## orthorhombic B₃N₂P (Imm2, no. 44)
DFT (LDA) results
cell volume: 90.10 Å³
number of formula units Z: 2

## tetragonal Ba₂NbS₄ (I4/mmm, no. 139)
r²SCAN+rVV10 results
cell volume: 363.3 Å³
number of atoms in the cell: 14

## Sr8Pd23RuO32 (I-4m2)
DFT-r2SCAN results
cell volume (Z = 2): 1597 Å³

## monoclinic WReS₃Te (P2₁/m, no. 11)
r²SCAN+rVV10 results
cell volume (12 atoms): 239.6 Å³

## orthorhombic Sn₄PbSi₃ (Amm2, no. 38)
DFT-PBEsol results
cell volume: 467.1 Å³
number of formula units Z: 2
volume per atom: 29.20 Å³

## rhombohedral ordered Mg₀.₈Zn₀.₂S (R3m, no. 160)
r²SCAN+D4 results
cell volume (hexagonal axes): 654.6 Å³
number of atoms in the cell: 30

## Sc3AsO6 (P3)
r²SCAN+rVV10 results
cell volume (Z = 8): 1042 Å³

## L10 PdPt (P4/mmm, no. 123)
EAM (force field) results
cell volume: 29.49 Å³
number of formula units Z: 1